Compound  Space group  System  Method  Remark  Result  measured
wurtzite CdO  P63mc  (11-20) surface, 14.5 Å film  r²SCAN  -  calculated direct band gap 0.647 eV  CdO (Fm-3m): smallest direct gap = 2.29 eV (polycrystal, optical, degenerate n-type, annealed at 1000 C, Burstein-shifted, photocurrent spectroscopy)
BiSbF  P-1, #2  -  r2SCAN+rVV10  the magnetic order is undecided  maximum local moment m_max 0.05 Bohr magnetons; magnetic polarization J 0.01 T; spin polarization ratio at the Fermi energy (absolute value) 13 %  -
Ti2AlN/AlGaN2 (10-10)  -  -  r²SCAN  -  interface energy E_int -2.07 J m-2  -
BaLaAuO3  Cmcm, #63  conduction electrons  HSE06 with spin–orbit coupling  -  maximum power factor per unit relaxation time (PF/τ) at 300 K 11 ×10¹⁰ W/(m K² s); maximum power factor per unit relaxation time (PF/τ) at 600 K 21 ×10¹⁰ W/(m K² s); maximum power factor per unit relaxation time (PF/τ) at 900 K 30 ×10¹⁰ W/(m K² s)  -